Within r2SCAN+rVV10 with HSE06 band edges, a Se vacancy (VSe) in tetragonal AgIn3P2Se2 in P-4m2 (Δμ at the growth limit of lowest defect ΔHf) (remark: further charges may be stable) is found to have a ΔEf(q = +2) with the Fermi energy at the VBM of 1.53 eV, a ΔEf(q = +1) with the Fermi energy at the VBM of 1.95 eV, a ΔEf(q = 0) with the Fermi energy at the VBM of 1.82 eV and a ΔEf(q = -2) with the Fermi energy at the VBM of 3.40 eV. A Se vacancy (VSe) in monoclinic AgCuGa2Te2Se2 in C2 (Δμ at the growth limit of lowest defect ΔHf) was studied in r2SCAN+rVV10 with HSE06 band edges, where its ΔEf(q = +2) with the Fermi energy at the VBM equals 1.63 eV, its ΔEf(q = 0) with the Fermi energy at the VBM equals 1.48 eV, its ΔEf(q = -1) with the Fermi energy at the VBM equals 2.55 eV and its ΔEf(q = -2) with the Fermi energy at the VBM equals 3.62 eV. Sr vacancy in Ba3Sr4O7 in Immm (site 4i at 0 0 0.43, in the growth that favours it most) was studied in r2SCAN with HSE06 band edges (remark: further charges may be stable), where its ΔEf(q = -1) with the Fermi energy at the VBM equals 2.71 eV and its ΔEf(q = -2) with the Fermi energy at the VBM equals 3.38 eV. A Fe substitutional on Ta (FeTa) in hexagonal Sr3Ta6Si4O26 in P-62m (Δμ at the growth limit of lowest defect ΔHf) was studied in r2SCAN with HSE06 band edges (remark: further charges may be stable), where its ΔEf(q = 0) with the Fermi energy at the VBM equals 2.42 eV, its ΔEf(q = -1) with the Fermi energy at the VBM equals 4.17 eV and its ΔEf(q = -2) with the Fermi energy at the VBM equals 6.17 eV. Within r2SCAN with HSE06 band edges, a Te substitutional on As (TeAs) in monoclinic BeAs2 in C2/c (8f (0.24, 0.31, 0.25), growth conditions giving the lowest defect formation energy) is found to have a ΔEf(q = +1) with the Fermi energy at the VBM of 0.56 eV and a ΔEf(q = 0) with the Fermi energy at the VBM of 1.55 eV. Within r2SCAN with HSE06 band edges, an interstitial H atom (H_i) in tetragonal Cu2GaAlSe4 in I-42m (Δμ at the growth limit of lowest defect ΔHf) is found to have a ΔEf(q = +1) with the Fermi energy at the VBM of 1.24 eV and a ΔEf(q = -1) with the Fermi energy at the VBM of 2.78 eV. Cl on O's site in Li3BO3 in P21/c (site 4e at 0.14 0.17 0.72, in the growth that favours it most) was studied in r2SCAN with HSE06 band edges, where its ΔEf(q = +1) with the Fermi energy at the VBM equals -1.22 eV, its ΔEf(q = 0) with the Fermi energy at the VBM equals 3.72 eV and its ΔEf(q = -1) with the Fermi energy at the VBM equals 8.24 eV. Within r2SCAN+rVV10 with HSE06 band edges, a Bi vacancy (VBi) in monoclinic Ba3Bi2Se6 in C2/m (4i site at (0.37, 0, 0.45), under the growth conditions most favorable for the defect) (remark: further charges may be stable) is found to have a ΔEf(q = +1) with the Fermi energy at the VBM of 0.99 eV, a ΔEf(q = 0) with the Fermi energy at the VBM of 1.99 eV, a ΔEf(q = -1) with the Fermi energy at the VBM of 2.22 eV and a ΔEf(q = -3) with the Fermi energy at the VBM of 4.13 eV.